DFT results

PdCuNiSn [Pmm2] by DFT-PBEsol -> volume of the conventional unit cell (Z = 2) 112.3 Å³
Zn$_3$AsCl$_3$ [Pm] by DFT-HSE06 -> cell volume 183.9 Å³, number of formula units Z 1
LaAuSn [P6$_3$mc] by DFT-r2SCAN -> unit cell volume (Z = 2) 158.3 Å³
Mn$_3$Fe$_3$Ga$_2$ [P$\bar{4}$m2] by DFT-r2SCAN -> volume of the unit cell 104.5 Å³, number of atoms in the cell 8, volume per atom 13.06 Å³